1. wurtzite cadmium(II) telluride (P63mc, no. 186): DFT-PBEsol unit-cell volume (Z = 2) 137.8 Å³
2. tetragonal Y4Cu3Bi8 (P-4m2, no. 115): r2SCAN+rVV10 cell volume V (Z = 1) 383.7 Å³, volume per atom 25.58 Å³
3. monoclinic Sr2GaSe4 (P21/c, no. 14): DFT-PBEsol cell volume 1496 Å³, number of formula units Z 8
4. orthorhombic LaHfRh2 (Cmcm, no. 63): r2SCAN+rVV10 volume of the conventional unit cell (Z = 4) 324.3 Å³
5. rhombohedral CSi3 (R3m, no. 160): PET-OMat-S (machine-learned potential) cell volume (hexagonal axes) 178.0 Å³, number of formula units Z 3
6. BeAl2TiO6 (Pnma): r2SCAN+U unit cell volume (Z = 4) 351.6 Å³
7. Y3TcO7 (Amm2): DFT (r2SCAN) cell volume 566.7 Å³, number of formula units Z 4
8. Ti2Ga (P63/mmc): rev-vdW-DF2 unit cell volume 95.10 Å³, number of formula units Z 2